We ran MS-B86bl on RhAsSe (No. 198) and found that its unit cell volume (Z = 4) is 210.9 Å³.

When Sn3SSe5 (No. 156) is calculated with PBE+D3(BJ), the volume of the conventional unit cell is 225.6 Å³ and the number of atoms in the cell is 9.

We ran r²SCAN+rVV10 on C9H4N2O4Pb (No. 14) and found that its cell volume is 813.6 Å³, its number of atoms in the cell is 80 and its volume per atom is 10.17 Å³.

When TaSe2 (No. 12) is calculated with r²SCAN+rVV10, the cell volume V (12 atoms) is 265.8 Å³.

We ran LC-ωPBE on GeO (No. 198) and found that its unit cell volume is 111.3 Å³, its number of atoms in the cell is 8 and its volume per atom is 13.91 Å³.

We ran DFT-LDA on body-centered cubic Rb and found that its conventional cell volume is 134.3 Å³ and its number of atoms in the cell is 2.

When Zr4SiC2S (No. 187) is calculated with PET-OMat-S (machine-learned potential), the conventional cell volume is 127.4 Å³ and the number of atoms in the cell is 8.

We ran MACE-MPA-0 (machine-learned potential) on wurtzite MgTe (No. 186) and found that its unit-cell volume is 137.9 Å³, its number of formula units Z is 2 and its volume per atom is 34.48 Å³.

When MgSiP2 (Pna21) is calculated with DFT-LDA, the unit-cell volume (Z = 4) is 329.2 Å³.

We ran MACE-MPA-0 (machine-learned potential) on SrRuO3 (P4/mbm) and found that its unit cell volume is 125.5 Å³ and its number of atoms in the cell is 10.

We ran DFT (r2SCAN) on SrPtSn3 (No. 42) and found that its volume of the unit cell is 525.2 Å³, its number of formula units Z is 4 and its volume per atom is 26.26 Å³.

When HfNiGe (No. 216) is calculated with PET-OMat-S (machine-learned potential), the cell volume V is 199.9 Å³ and the number of formula units Z is 4.

When Ti3RuGa2Ge3 (No. 47) is calculated with DFT (r2SCAN), the volume of the conventional unit cell (9 atoms) is 145.4 Å³ and the volume per atom is 16.16 Å³.

When CuFeCl3I (No. 1) is calculated with SevenNet-l3i5 (machine-learned potential) (remark: not the ground state), the unit cell volume is 190.3 Å³ and the number of formula units Z is 1.

When NaCl-type BaO is calculated with hybrid DFT (HSE06), the unit cell volume (8 atoms) is 169.2 Å³.

We ran DFT (r2SCAN) on ErCu4Au (F-43m) and found that its unit cell volume (24 atoms) is 346.1 Å³.